First-principles data

We ran r²SCAN on NiGaF6 (space group R-3) and found that its volume of the conventional unit cell (hexagonal axes) is 272.8 Å³ and its number of atoms in the cell is 24.

When KVO3 (space group Pbcm) is calculated with r²SCAN+U, the volume of the conventional unit cell (20 atoms) is 313.2 Å³.

When Co3Ga2 (space group P4/mmm) is calculated with r²SCAN (remark: doubtful), the volume of the conventional unit cell is 115.8 Å³ and the number of formula units Z is 2.

When rhombohedral InGa5BN7 (space group R3m) is calculated with HSE, the volume of the conventional unit cell (hexagonal axes) is 468.2 Å³, the number of formula units Z is 3 and the volume per atom is 11.15 Å³.

When tetragonal AlGaP2 (space group P-4m2) is calculated with DFT-LDA, the volume of the conventional unit cell is 80.28 Å³, the number of formula units Z is 1 and the volume per atom is 20.07 Å³.

When Tl3VO4 (space group R3m) is calculated with r²SCAN, the volume of the conventional unit cell (hexagonal axes, 24 atoms) is 472.8 Å³.

When orthorhombic Zn5S2Te3 (space group Imm2) is calculated with Stillinger-Weber (force field), the volume of the conventional unit cell is 497.0 Å³ and the number of formula units Z is 2.

When TaNbCo2Si4 (space group P-4m2) is calculated with r²SCAN, the volume of the conventional unit cell is 105.5 Å³, the number of formula units Z is 1 and the volume per atom is 13.19 Å³.

We ran r²SCAN on monoclinic CaSeO3 (space group P21/c) and found that its volume of the conventional unit cell (20 atoms) is 283.4 Å³.

We ran r²SCAN+rVV10 on monoclinic CuMo6Te6 (space group C2/m) and found that its volume of the conventional unit cell is 636.7 Å³ and its number of formula units Z is 2.

When tetragonal Li2PtAu (space group P4/mmm) is calculated with GGA-PBEsol, the volume of the conventional unit cell is 55.28 Å³ and the number of formula units Z is 1.

When trigonal SrZn2Sb2 (space group P-3m1) is calculated with GGA-PBEsol, the volume of the conventional unit cell (5 atoms) is 132.3 Å³.

We ran r²SCAN on tetragonal NaLa2CuTe6 (space group P4/nmm) and found that its volume of the conventional unit cell (Z = 2) is 594.8 Å³ and its volume per atom is 29.74 Å³.

When tetragonal TiSiS4 (space group P-4m2) is calculated with PBE+D3(BJ), the volume of the conventional unit cell is 129.1 Å³ and the number of formula units Z is 1.

We ran PET-OMat-S (machine-learned potential) on hexagonal Mg3La3Pt2Ni (space group P-62m) and found that its volume of the conventional unit cell is 209.8 Å³ and its number of formula units Z is 1.

When orthorhombic Ba4AlGa3O10 (space group Fmm2) is calculated with r²SCAN, the volume of the conventional unit cell (72 atoms) is 1074 Å³.